crystal & space group & system & functional & remark & result \\
\hline
La2MgIr3P4 & P-4m2, no. 115 & 193Ir Mössbauer spectrum & r²SCAN & - & site-averaged isomer shift δ_IS (rel. to Ir metal) 0.03 mm/s \\
amorphous (HfO2)0.508(SiO2)0.362(Al2O3)0.13 & - & - & r2SCAN with HSE06's shift & a learned potential made the glass & theoretical Tauc optical gap 6.023 eV; refractive index at a wavelength of 633 nm 1.808 \\
CsLaSe2 & P-3m1 & - & PBEsol & - & single-crystal elastic constant C13 18.18 GPa; single-crystal elastic constant C33 62.51 GPa; single-crystal elastic constant C44 13.93 GPa; polycrystalline Poisson's ratio ν (Hill average) 0.287; speed of sound (longitudinal, polycrystalline) 3.299 km s⁻¹; transverse sound velocity v_t of the polycrystalline aggregate 1.802 km s⁻¹ \\
Y3RhIr2 & Cmmm, no. 65 & - & r²SCAN & - & Ir spin moment magnitude (with SOC) 0.17 μ_B \\
Ni3Pd7 (5 1 0) & C2/m, no. 12 & top layer Ni3Pd7, then Ni3Pd7 & r²SCAN & - & vertical relaxation of surface nickel (negative towards the centre of the slab) -0.09 Å \\
MnNi9Cu2 & P4/mmm, no. 123 & - & r2SCAN + spin-orbit coupling & - & orbital moment of Cu for c-axis magnetisation 0.004 μ_B; orbital moment per Cu atom (M ∥ a) 0.003 μ_B \\
MnFeAl & P4/nmm & (110) surface, 7.9 Å film & PBEsol & - & mean nearest-neighbour (NN) spacing 2.339 Å; film thickness (nucleus to nucleus) 6.323 Å; shortest interatomic distance 2.189 Å \\
MgZn5S5Se & P3m1, no. 156 & - & LDA & - & m_e* 0.15 m_0 \\
PtSn2 on BP(110) & - & - & r²SCAN & - & interface energy per unit area 1.39 J/m2 \\
hafnium zirconate & I4_1/a, no. 88 & 300 K & r²SCAN & - & median free path of the heat carriers 1.4 nm; median group velocity of heat-carrying phonons 3.5 km s⁻¹; median heat-carrier lifetime 0.34 ps \\
C15 TiCo2 & Fd-3m, no. 227 & Hf atom occupying a Co lattice site (Hf_Co), 1/16 substitution & r²SCAN & - & density of states N(E) averaged over approximately E_F ± 0.4 eV 1.323 states/eV per atom \\
Ga3Al5As8 & Cm, no. 8 & +1.5% uniaxial strain parallel to [001] & r²SCAN & - & mean atomic volume 23.0 Å³/atom \\
BaLaBS4 & P2_1/m, no. 11 & - & r²SCAN & - & m_h* (∥ b) 0.34 m_0; hole effective mass m_h* at 6° from the (100) normal 3.5 m_0; m_h* (6° from c) 6.1 m_0 \\
Zr2Co2Li & Immm & -1% uniaxial strain along [010] & r²SCAN & doubtful: the average over energy may be far from the value at the Fermi level itself, and can even change the other way & density of states N(E) averaged over approximately E_F ± 0.2 eV 0.778 states/eV per atom \\
Co2OBr2 & Fddd, no. 70 & - & r2SCAN+rVV10 & - & formation energy from the elements -0.71 eV atom⁻¹ \\
Ta4CoAl & P4/mcc, no. 124 & neutral interstitial O (O_i), 24-atom supercell & r²SCAN & - & density of states N(E) averaged over approximately E_F ± 0.4 eV 0.733 states/eV per atom \\
Cs3RbZn2Ge2 & Pm, no. 6 & - & r²SCAN & - & hole effective mass at 13° from the a axis 0.70 m_0; m_h* (∥ b) 0.76 m_0; hole effective mass at 13° from the normal to the ab plane 3.5 m_0 \\
K2NiBr5 & I4mm, no. 107 & Se atom occupying a Br lattice site (Se_Br) (5-fold site), 1/20 substitution & HSE06 & - & theoretical HOMO-LUMO energy gap ΔE_HL 0.872 eV; total magnetic moment per cell 3 μ_B; maximum spin magnetic moment on a single atom 1.227 μ_B \\
ZrTiTe4 & P2/m, no. 10 & neutral interstitial N (N_i), vs. pure elements, 48 atoms/cell & r2SCAN+D3(BJ) & - & E_f 0.03 eV \\
ScAsTe3 & R3m, no. 160 & - & HSE06+D3 & - & theoretical bandgap 0.84 eV \\
Rb2NbF6 & P-3m1, no. 164 & - & r²SCAN & - & c_V(298 K) 0.528 J/g·K \\
kyawthuite (bismuth antimonate) & - & interstitial Sb (Sb_i) & DD-RSH-CAM & further charges may be stable & (5+/3+) charge transition level above the VBM 2.18 eV; (5+/3+) charge transition level below the CBM 2.88 eV; (3+/+) charge transition level above the VBM 4.00 eV; (3+/+) charge transition level below the CBM 1.06 eV \\
Li3CeSb2 & P-3m1, no. 164 & - & r²SCAN & - & formation energy from the elements -1.00 eV atom⁻¹ \\
Cu2HgO4 & I4_1/a, no. 88 & Cu-on-Hg antisite (Cu_Hg), chemical potentials set by the host's decomposition products & r2SCAN with HSE06 band edges & - & formation energy (charge -1, Fermi level at VBM) 2.52 eV \\